- Sr3Co2O5Cl2 (space group Immm): r2SCAN+U+rVV10 volume of the conventional unit cell (Z = 2) 361.0 Å³
- orthorhombic GaAl₂N₃ (space group No. 36): r2SCAN volume of the conventional unit cell (24 atoms) 257.5 Å³
- tetragonal NaCa₂AsO (space group No. 123): r2SCAN volume of the conventional unit cell (Z = 1) 97.20 Å³, volume per atom 19.44 Å³
- rhombohedral TaMo₄ (space group No. 166): PBEsol volume of the conventional unit cell (hexagonal axes) 235.9 Å³, number of atoms in the cell 15
- RuPtGeSi (space group Pmc21): PBEsol volume of the conventional unit cell 117.0 Å³, number of atoms in the cell 8
- η-carbide-type Ti₃Zn₃O: PBEsol volume of the conventional unit cell 1452 Å³, number of atoms in the cell 112, volume per atom 12.96 Å³
- trigonal Li₃CaV₃O₃H₉F₂₃ (space group No. 143): HSE06 volume of the conventional unit cell 678.3 Å³, number of formula units Z 1, volume per atom 16.15 Å³
- orthorhombic Al₄NAs₃ (space group No. 38): GFN1-xTB (tight binding) (remark: doubtful: it relaxed to a cell whose proportions differ from the given one's by over 8%) volume of the conventional unit cell (Z = 2) 292.1 Å³